cubic perovskite cesium calcium fluoride (space group Pm-3m) by r2SCAN meta-GGA -> centre of gravity of the occupied Cs p-orbital PDOS -4.29 eV
cesium calcium lutetium fluoride (CsCaLuF6) (space group F-43m) by r2SCAN meta-GGA -> centre of gravity of the occupied Cs p-orbital PDOS -4.97 eV
Cs2SrCaCl6 (space group Fm-3m) by r2SCAN+rVV10 -> centre of gravity of the occupied Cs p-orbital PDOS -6.00 eV